{"compound": "C7H6N2S", "space_group": "P21/m, monoclinic", "method": "r2SCAN+rVV10", "vibrational entropy (50 K) [J/(mol K)]": 24, "vibrational entropy (100 K) [J/(mol K)]": 54, "vibrational entropy (200 K) [J/(mol K)]": 109, "vibrational entropy (298 K) [J/(mol K)]": 157, "vibrational entropy (600 K) [J/(mol K)]": 294, "vibrational entropy (1000 K) [J/(mol K)]": 438}